Computed values

[PBEsol] Ga₂NP in No. 26: formation energy per atom = -0.35 eV per atom
[r2SCAN+rVV10] RbCeHgSe₃ in No. 63: crystal density = 5.95 g/cm3, E_hull (compound itself excluded from the hull) = -11 meV per atom, energy of cohesion = 3.78 eV per atom